First-principles data

Calculations on Se on As's site in As2SeS2 (P21/c) (site 4e at 0.05 0.13 0.28) with DD-RSH-CAM yield a transition level above valence band (+1/0) of 1.17 eV, a transition level below conduction band (+1/0) of 0.78 eV, a transition level above valence band (0/-1) of 1.21 eV and a transition level below conduction band (0/-1) of 0.75 eV.